First-principles data

[r2SCAN+rVV10] monoclinic V3AlO9 (C2/c), (10-1) slab (remark: from the mean of two faces 0.4 eV apart; about 1.1 eV less on a face of like energy): surface electron affinity (semilocal DFT) = 6.76 eV, surface semilocal IP = 9.49 eV
[r2SCAN+rVV10] tetragonal SnBeCu2Te4 (I-4), (100) slab (remark: a learned potential puts a cut that couldn't be used 0.11 J/m² lower): surface electron affinity (semilocal DFT) = 4.73 eV, surface semilocal IP = 4.99 eV
[r2SCAN+rVV10] Hg2GeSe4 (I-4), (001) surface: surface electron affinity (semilocal DFT) = 4.72 eV, surface semilocal IP = 5.54 eV
[r2SCAN+rVV10] orthorhombic Al3ScN4 (Amm2), (100) slab: surface electron affinity (semilocal DFT) = 1.93 eV, surface semilocal IP = 5.28 eV